## tetragonal KScSn2O6 (P4/mmm, tetragonal)
PET-OMat-S (machine-learned potential) results
cell volume V (Z = 1): 132.5 Å³

## rhombohedral CsLiSc2S4 (R-3m, rhombohedral)
r2SCAN+rVV10 results
unit cell volume (hexagonal axes): 515.0 Å³
number of atoms in the cell: 24

## tetragonal Mg2NiGe (I4/mmm, tetragonal)
DFT (PBE) results
cell volume (8 atoms): 129.6 Å³

## Ruddlesden-Popper Ba2SnO4 (I4/mmm)
DFT (PBE) results
conventional cell volume (Z = 2): 236.6 Å³

## InPO4 (F-43m)
DFT-LDA results
volume of the conventional unit cell: 526.6 Å³
number of formula units Z: 4

## orthorhombic Ga2STe2 (Imm2, orthorhombic)
PET-OMAD-S (machine-learned potential) results
volume of the unit cell (10 atoms): 276.9 Å³

## tetragonal LaYV2O8 (I-4m2, tetragonal)
PET-MAD-S 1.6 (machine-learned potential) results
unit cell volume: 342.0 Å³
number of atoms in the cell: 24
volume per atom: 14.25 Å³

## rock-salt lead(II) selenide (Fm-3m, cubic)
r2SCAN+SOC results
cell volume V: 234.3 Å³
number of atoms in the cell: 8

## rhombohedral TaNbMoP3 (R3, rhombohedral)
DFT (PBEsol) results
unit-cell volume (hexagonal axes): 270.7 Å³
number of atoms in the cell: 18
volume per atom: 15.04 Å³

## orthorhombic BeSi2 (Cmcm, orthorhombic)
r2SCAN meta-GGA results
cell volume V: 197.4 Å³
number of formula units Z: 4

## CaLu2O2F4 (P-1)
HSE06 hybrid DFT results
volume of the unit cell: 107.9 Å³
number of formula units Z: 1
volume per atom: 11.99 Å³

## Y3MgAl (Cmcm)
r2SCAN meta-GGA results
volume of the conventional unit cell (Z = 4): 539.4 Å³

## pyrochlore Lu2Ge2O7 (Fd-3m)
DFT (PBEsol) results
volume of the unit cell (88 atoms): 946.1 Å³
volume per atom: 10.75 Å³

## tetragonal Ba2Ca2Sb2O (I4/mmm, tetragonal)
WC results
unit-cell volume: 411.0 Å³
number of atoms in the cell: 14
volume per atom: 29.36 Å³

## hexagonal Ru2Ge (P-62m, hexagonal)
SCAN+rVV10 results
unit cell volume (Z = 3): 125.8 Å³

## rhombohedral Al3PO7 (R3m, rhombohedral)
DFT-LDA results
unit cell volume (hexagonal axes): 327.1 Å³
number of formula units Z: 3
volume per atom: 9.913 Å³

## rhombohedral Sr2Ir3Ge (R-3m, rhombohedral)
r2SCAN meta-GGA results
unit cell volume (hexagonal axes): 342.9 Å³
number of atoms in the cell: 18

## tetragonal PbSn4Se5 (I4/mmm, tetragonal)
DFT (PBE) results
unit cell volume (Z = 2): 572.8 Å³

## hexagonal xenon (P6_3/mmc, hexagonal)
DFT-LDA results
cell volume V: 99.97 Å³
number of atoms in the cell: 2

## monoclinic AgMnTeO6 (C2, monoclinic)
r2SCAN+U results
unit cell volume: 213.7 Å³
number of atoms in the cell: 18

## monoclinic KBeCl3 (C2/m, monoclinic)
r2SCAN+rVV10 results
unit cell volume (Z = 4): 468.4 Å³

## B2 thallium(I) bromide
PW91 results
cell volume V: 65.81 Å³
number of formula units Z: 1

## BaAuIn3 (I4mm)
r2SCAN+D3(BJ) results
volume of the unit cell (Z = 2): 273.4 Å³

## orthorhombic SrPbTi2O6 (Pmm2, orthorhombic)
MACE-MPA-0 (machine-learned potential) results
cell volume: 140.6 Å³
number of atoms in the cell: 10
volume per atom: 14.06 Å³